First-principles data

Calculations on AlLa$_{2}$O$_{6}$Sc (C2/m) with evGW0@r2SCAN yield a calculated bandgap of 5.89 eV.
Calculations on Cs3Rb2NpF9 (P-3m1) with r2SCAN meta-GGA yield a calculated bandgap of 2.03 eV.
Calculations on InSeTl (C2/m) with DFT (PBEsol) yield a calculated bandgap of 0.00 eV.
With r2SCAN meta-GGA, we obtain for B$_{4}$MnNb (P6/mmm) a calculated bandgap of 0.00 eV.
Calculations on BaPd2H4 (I41/a) with HSE06 hybrid DFT yield a calculated bandgap of 0.00 eV.
With PBEsol+SOC, we obtain for Fe$_{3}$Pt (P4/mmm) a calculated bandgap of 0.00 eV.
Calculations on the NOZr$_{4}$(1 1 0) surface (I4$_{1}$md) (t$_{film}$ = 8.0 Å) with WC yield a calculated bandgap of 0.00 eV.
With r2SCAN meta-GGA, we obtain for BaLaMg$_{4}$Pt$_{2}$ (Amm2) a calculated bandgap of 0.00 eV.
Calculations on InAl4PAs4 (R3m) (-1.5% uniaxial strain along [0001]) with OFR2 yield a calculated bandgap of 1.02 eV.
With HSE06 hybrid DFT, we obtain for La$_{3}$Ru$_{2}$Sn$_{3}$ (C2/m) a calculated bandgap of 0.00 eV.
With PBE0, we obtain for ordered Ga$_{0.2}$Al$_{0.8}$As$_{0.4}$Sb$_{0.6}$ (I$\bar{4}$m2) a calculated bandgap of 2.22 eV.
Calculations on pyrochlore lanthanum zirconate (+2% equibiaxial strain in (001), other strain components zero) with DFT (PBEsol) yield a calculated bandgap of 3.83 eV.
Calculations on ordered CuIn$_{0.25}$Ga$_{0.25}$Al$_{0.5}$S$_{2}$ (Amm2) with revM06 yield a calculated bandgap of 3.78 eV.
With HSE06 hybrid DFT, we obtain for SnP2 (Pa-3) a calculated bandgap of 0.00 eV.
With HSE06+D3, we obtain for vanadium pentafluoride (VF$_{5}$) (P4/n) a calculated bandgap of 5.30 eV.
Calculations on As$_{16}$CaSn$_{8}$Zn$_{7}$ (I$\bar{4}$) with HSEsol yield a calculated bandgap of 0.71 eV.